Computed values

crystal & symmetry & functional & DOS at the Fermi level (SOC included) [per eV per atom] \\
\hline
PdAu$_{14}$In & Amm2 & r2SCAN & 0.30 \\
Nb2Sn & I4/mmm & r2SCAN & 0.42 \\